Computed values

Hf2Fe3Si in P63/mmc / r2SCAN / saturation magnetisation μ_0M_s: 0.61 T / spin polarization ratio at the Fermi level: 15 %
CO₂ phase III / HSE06+BSE / binding energy of the lowest Q = 0 exciton: 4.910 eV / refractive index at 589 nm including excitonic effects: 1.496 [expt.: CO2 (solid, Pa-3): refractive index = 1.41 (at 589 nm)]
monoclinic Ga₂O₃, Mo at the Ga position (Mo_Ga), site 4i at 0.09 0 0.29 / HSE06 (remark: further charges may be stable) / emission linewidth at 300 K for electron capture by the +3 charge state: 0.77 eV
NaAlSe₂ in R3m / HSE06 / computed band gap: 2.4 eV
SrTi₄O₈ in C2/m / r2SCAN+U / average Bader charge of Sr: 1.69 e / average Bader charge of Ti: 2.19 e / average Bader charge of O: -1.31 e
La2YBiO4Te2 in Amm2, -3% uniaxial strain along [010], other dimensions held / PBEsol / computed direct band gap: 1.326 eV
Ba2Pd2Cu in Immm / r2SCAN / CIELAB lightness L*: 71 / color coordinate a*: 5 / CIELAB b*: -2 / CIELAB chroma: 5
Mg0.733Tb0.267S in Fm-3m, random alloy / r2SCAN / volume per atom: 19 A^3/atom